Computed values

Q: What does r2SCAN meta-GGA give for CuPZr4 [P4/mcc, no. 124]?
A: The ⟨q_Bader⟩(Zr) is 0.76 e, the ⟨q_Bader⟩(Cu) is -1.41 e and the ⟨q_Bader⟩(P) is -1.62 e.

Q: What does r2SCAN meta-GGA give for SrCu9Ga4 [I4/mcm]?
A: The ⟨q_Bader⟩(Sr) is 1.41 e, the ⟨q_Bader⟩(Cu) is -0.19 e and the ⟨q_Bader⟩(Ga) is 0.07 e.

Q: What does r2SCAN+rVV10 give for SrCaAg2Br6 [R3]?
A: The ⟨q_Bader⟩(Ag) is 0.52 e, the ⟨q_Bader⟩(Sr) is 1.60 e, the ⟨q_Bader⟩(Ca) is 1.57 e and the ⟨q_Bader⟩(Br) is -0.70 e.

Q: What does r2SCAN+rVV10 give for C12H20N2OSi [P2_1, no. 4]?
A: The ⟨q_Bader⟩(N) is -0.38 e, the ⟨q_Bader⟩(H) is 0.02 e, the ⟨q_Bader⟩(Si) is 3.04 e, the ⟨q_Bader⟩(C) is -0.11 e and the ⟨q_Bader⟩(O) is -1.43 e.

Task: estimate the r2SCAN meta-GGA result for Ir6Sc5Ti [Immm, no. 71].
Answer: ⟨q_Bader⟩(Sc) 1.63 e, ⟨q_Bader⟩(Ti) 1.60 e and ⟨q_Bader⟩(Ir) -1.63 e

Q: What does r2SCAN meta-GGA give for Rh5SrY4 [P4/mmm, no. 123]?
A: The ⟨q_Bader⟩(Sr) is 1.22 e, the ⟨q_Bader⟩(Y) is 1.61 e and the ⟨q_Bader⟩(Rh) is -1.53 e.

Q: What does r2SCAN meta-GGA give for Ga3RhRu2 [P4/mmm, no. 123]?
A: The ⟨q_Bader⟩(Ru) is -0.59 e, the ⟨q_Bader⟩(Rh) is -0.65 e and the ⟨q_Bader⟩(Ga) is 0.61 e.

Task: estimate the r2SCAN+rVV10 result for AuI8Rb2 [C2/m, no. 12].
Answer: ⟨q_Bader⟩(Rb) 0.84 e, ⟨q_Bader⟩(Au) 0.13 e and ⟨q_Bader⟩(I) -0.23 e